Computed values

La2Pd3Al2 [Cmcm]
functional: r²SCAN
N_5d(E_F) of La in states/(eV·La atom): 0.76
N_4f(E_F) of La in states/(eV·La atom): 0.074
N_4d(E_F) of Pd in states/(eV·Pd atom): 0.13
N_3p(E_F) of Al in states/(eV·Al atom): 0.45

MnPdGe [P-62m]
functional: r²SCAN
N_3d(E_F) of Mn in states/(eV·Mn atom): 0.36
N_4d(E_F) of Pd in states/(eV·Pd atom): 0.28
N_4s(E_F) of Ge in states/(eV·Ge atom): 0.062
N_4p(E_F) of Ge in states/(eV·Ge atom): 0.43

Ir2ZrSn [P63/mmc]
functional: r²SCAN
N_4d(E_F) of Zr in states/(eV·Zr atom): 0.60
N_5d(E_F) of Ir in states/(eV·Ir atom): 0.60
N_5s(E_F) of Sn in states/(eV·Sn atom): 0.023
N_5p(E_F) of Sn in states/(eV·Sn atom): 0.41

SrMgAu2Si2 [P-3m1]
functional: r²SCAN
N_4d(E_F) of Sr in states/(eV·Sr atom): 0.49
N_5d(E_F) of Au in states/(eV·Au atom): 0.11
N_3p(E_F) of Si in states/(eV·Si atom): 0.55

Hf4Ni2S [C2/m]
functional: r²SCAN
N_5d(E_F) of Hf in states/(eV·Hf atom): 0.66
N_3d(E_F) of Ni in states/(eV·Ni atom): 0.32
N_3p(E_F) of S in states/(eV·S atom): 0.061

Sc5NiRu4 [P4/mmm]
functional: r²SCAN
N_3d(E_F) of Sc in states/(eV·Sc atom): 0.36
N_3d(E_F) of Ni in states/(eV·Ni atom): 0.26
N_4d(E_F) of Ru in states/(eV·Ru atom): 0.43

LaRh2Sb [Pnma]
functional: r²SCAN
N_5d(E_F) of La in states/(eV·La atom): 0.32
N_4f(E_F) of La in states/(eV·La atom): 0.055
N_4d(E_F) of Rh in states/(eV·Rh atom): 0.50
N_5s(E_F) of Sb in states/(eV·Sb atom): 0.017
N_5p(E_F) of Sb in states/(eV·Sb atom): 0.33

CoVSe4 [Cm]
functional: r²SCAN+rVV10
N_3d(E_F) of Co in states/(eV·Co atom): 0.063
N_3d(E_F) of V in states/(eV·V atom): 0.40
N_4p(E_F) of Se in states/(eV·Se atom): 0.089

Sc6SiAs2S3 [C2/m]
functional: r²SCAN
N_3d(E_F) of Sc in states/(eV·Sc atom): 0.47
N_3p(E_F) of Si in states/(eV·Si atom): 0.10
N_4s(E_F) of As in states/(eV·As atom): 0.002
N_4p(E_F) of As in states/(eV·As atom): 0.070
N_3p(E_F) of S in states/(eV·S atom): 0.050

Rh2Ir [P-3m1]
functional: r²SCAN
N_4d(E_F) of Rh in states/(eV·Rh atom): 1.07
N_5d(E_F) of Ir in states/(eV·Ir atom): 0.87

Ti3Pd4Sn2 [P-3m1]
functional: r²SCAN
N_3d(E_F) of Ti in states/(eV·Ti atom): 0.81
N_4d(E_F) of Pd in states/(eV·Pd atom): 0.21
N_5s(E_F) of Sn in states/(eV·Sn atom): 0.014
N_5p(E_F) of Sn in states/(eV·Sn atom): 0.19

V12GaGe3 [Pmmm]
functional: r²SCAN
N_3d(E_F) of V in states/(eV·V atom): 1.41
N_4s(E_F) of Ga in states/(eV·Ga atom): 0.016
N_4p(E_F) of Ga in states/(eV·Ga atom): 0.30
N_4s(E_F) of Ge in states/(eV·Ge atom): 0.017
N_4p(E_F) of Ge in states/(eV·Ge atom): 0.18